Simulation summary

r2SCAN+rVV10 gives CuMgScTe3 in P21/m (remark: elastically unstable) an elastic stiffness C46 of 7.6 GPa. r2SCAN predicts that Ti2AgIn3 in P4/mmm, No. 123 has a volume dependence of the magnetic moment, ∂ln m/∂ln V of 11.8 and a B of 87.3 GPa. r2SCAN predicts that MgNbFe4 in F-43m, No. 216 has an absorption cross section per unit volume of a small sphere in water from 400 to 700 nm of 12 μm²/μm³ and an absorption cross section per unit volume of a small sphere in water from 700 to 1350 nm of 4.1 μm²/μm³. r2SCAN+rVV10 predicts that Ba2HgBr6 in P21/c has an average QTAIM atomic volume of Ba of 26.9 Å³, an average QTAIM atomic volume of Hg of 21.0 Å³ and an average QTAIM atomic volume of Br of 36.9 Å³. r2SCAN predicts that Zr2Ni3IrSi4 in P-4m2, No. 115 has a DOS at the Fermi level (SOC included) of 0.28 per eV per atom and an atomization energy per atom with SOC of 5.87 eV/atom. HSE06 gives BeSiSb2 in I-42d, No. 122 a calculated energy gap of 0.95 eV. HSE06 predicts that Ga5AlP4As2 in P3m1, No. 156 (uniaxially strained by -1% along [11-20]) has a lowest zone-center optical phonon frequency (negative if imaginary) of 45.03 1/cm. HSE06 gives ScTeBr in Pmmn, No. 59 a calculated E_g^dir of 1.36 eV, a calculated SOC-corrected band gap of 1.17 eV and a calculated E_g^dir (with SOC) of 1.25 eV.